We ran HSE06+SOC on orthorhombic Ba2MgSbAs (Cmc2_1) and found that its undoped carriers of each sign (600 K) is 1.9e+14 per cm³ and its undoped carriers of each sign (900 K) is 2.3e+16 per cm³.
We ran PET-OMat-S (machine-learned potential) on monoclinic AlGaS2Se (Cm) and found that its formation energy is -0.8 eV/atom.